{"compound": "NdNbO4 (22-1)/BaTe3 (100) interface", "method": "r²SCAN+rVV10", "work of separation [J/m²]": 0.916, "shortest distance across [Å]": 2.55, "interface dipole [eV]": -0.849}
{"compound": "Sr4Ti3VO12", "space_group": "I4/mmm", "method": "r²SCAN+U", "energy above hull [meV/atom]": 5, "density [g/cm³]": 5.17}